Simulation summary

Hf2RuAu6 in C2/m by PET-OMat-S (machine-learned potential) → unit-cell volume (18 atoms) 321.7 Å³
Sr4Sc4In3Ga in I4mm by r2SCAN → unit-cell volume (24 atoms) 756.0 Å³
ZrPt3 in I4/mmm by r2SCAN → unit-cell volume (8 atoms) 131.3 Å³
In3NPAs in P3m1 by PBEsol → unit-cell volume 135.9 Å³, number of atoms in the cell 6
Cu3NbSe2S2 in Cmm2 by HSE06 → unit-cell volume 360.5 Å³, number of formula units Z 2
CaPd2 in Imma by HSE06 → unit-cell volume 244.4 Å³, number of atoms in the cell 12
SrZrF6 in Fm-3m by PBEsol → unit-cell volume (Z = 4) 687.3 Å³, volume per atom 21.48 Å³
Ba5SrO6 in Cmmm by HSE06 → unit-cell volume 493.0 Å³, number of atoms in the cell 24, volume per atom 20.54 Å³
TiNi5 in Cmmm by PBEsol → unit-cell volume 131.4 Å³, number of formula units Z 2
NiMnS2 in P-6m2 by r²SCAN+rVV10 → unit-cell volume 121.6 Å³, number of atoms in the cell 8
HfZrO3S in Pmm2 by PBEsol → unit-cell volume (Z = 1) 88.80 Å³, volume per atom 14.80 Å³
Ba2Au4InSi3 in P-4m2 by mBEEF → unit-cell volume 220.5 Å³, number of formula units Z 1
rutile TiO2 in P42/mnm by PBEsol → unit-cell volume 62.44 Å³, number of atoms in the cell 6, volume per atom 10.41 Å³
Co2PtSiGe in Amm2 by PBEsol → unit-cell volume 138.3 Å³, number of atoms in the cell 10
InGa2Al3Sb2P4 in P1 by PET-OMAD-S+D3(BJ) (machine-learned potential) → unit-cell volume (Z = 1) 274.4 Å³, volume per atom 22.87 Å³
WMoS2Te2 in P3m1 by PET-MAD-S 1.6+D3(BJ) (machine-learned potential) → unit-cell volume 126.8 Å³, number of formula units Z 1
Zr2InB2 in Cmmm by HSE06 → unit-cell volume 151.9 Å³, number of formula units Z 2, volume per atom 15.19 Å³
In2SbAs in R3m by r2SCAN → unit-cell volume (hexagonal axes, 24 atoms) 763.6 Å³
CuGeAsTe in R3m by r2SCAN → unit-cell volume (hexagonal axes) 294.6 Å³, number of formula units Z 3
Ag8Au3 in C2/m by r²SCAN+rVV10 → unit-cell volume (22 atoms) 374.0 Å³
ZrNH in P4222 by SevenNet-l3i5 (machine-learned potential) → unit-cell volume (Z = 4) 134.7 Å³
fcc La in Fm-3m by r2SCAN → unit-cell volume (4 atoms) 147.7 Å³
Ba6Zn6ZrS14 in I4/mcm by HSEsol → unit-cell volume 2568 Å³, number of formula units Z 4
MgPt2Al in P4/mmm by r2SCAN → unit-cell volume (4 atoms) 59.89 Å³